First-principles data

Au8In2Ge [Immm] was studied in DFT (r2SCAN), where its elastic modulus c44 equals 22.0 GPa, its elastic modulus c55 equals 28.8 GPa and its elastic modulus c66 equals 13.9 GPa.
IrPt6Zn intermetallic [C2/m] was studied in DFT (r2SCAN), where its elastic modulus c11 equals 368 GPa, its elastic modulus c12 equals 222 GPa, its elastic modulus c13 equals 193 GPa, its elastic modulus c22 equals 347 GPa, its elastic modulus c23 equals 216 GPa and its elastic modulus c33 equals 377 GPa.
TiMnB3 [Cmcm] was studied in DFT (r2SCAN), where its elastic modulus c44 equals 240 GPa, its elastic modulus c55 equals 246 GPa and its elastic modulus c66 equals 230 GPa.
C3H4KN7O [P2_1] was studied in r²SCAN+rVV10 and r²SCAN, where its elastic modulus c44 equals 16.2 GPa, its elastic modulus c55 equals 17.1 GPa, its elastic modulus c66 equals 8.1 GPa, its elastic modulus c15 equals 2.3 GPa, its elastic modulus c25 equals 3.3 GPa and its elastic modulus c35 equals 28.1 GPa.
bismuth indium tin selenide (Bi3InSn2Se8) [C2/m] was studied in r²SCAN+rVV10, where its elastic modulus c46 equals 1.9 GPa.
YbSn intermetallic [P4/mmm] was studied in DFT (r2SCAN), where its elastic modulus c11 equals 83.4 GPa, its elastic modulus c12 equals 26.6 GPa, its elastic modulus c13 equals 36.3 GPa, its elastic modulus c33 equals 101 GPa, its elastic modulus c44 equals 33.7 GPa and its elastic modulus c66 equals 26.1 GPa.
Within DFT (r2SCAN), BaAuSn intermetallic [Imm2] is found to have an elastic modulus c11 of 101 GPa, an elastic modulus c12 of 29.9 GPa, an elastic modulus c13 of 33.5 GPa, an elastic modulus c22 of 60.2 GPa, an elastic modulus c23 of 33.6 GPa and an elastic modulus c33 of 77.3 GPa.
Within r²SCAN+rVV10, IrWSe4 [Cm] is found to have an elastic modulus c46 of -10.6 GPa.
Within DFT (r2SCAN), Ag6Au2Sb [Immm] is found to have an elastic modulus c44 of 30.2 GPa, an elastic modulus c55 of 31.2 GPa and an elastic modulus c66 of 14.2 GPa.
Within r²SCAN+rVV10 and r²SCAN, As2SO6 [P2_12_12] is found to have an elastic modulus c44 of 14.9 GPa, an elastic modulus c55 of 4.6 GPa and an elastic modulus c66 of 32.0 GPa.
Within r²SCAN+U, wurtzite MnO [P63mc] is found to have an elastic modulus c11 of 151 GPa, an elastic modulus c12 of 99.7 GPa, an elastic modulus c13 of 98.6 GPa, an elastic modulus c33 of 165 GPa and an elastic modulus c44 of 24.0 GPa.
Within DFT (r2SCAN), tantalum molybdenum carbide (Ta2Mo2C3) [C2/m] is found to have an elastic modulus c44 of 128 GPa, an elastic modulus c55 of 91.8 GPa, an elastic modulus c66 of 216 GPa, an elastic modulus c15 of 51.9 GPa, an elastic modulus c25 of 20.3 GPa and an elastic modulus c35 of 45.0 GPa.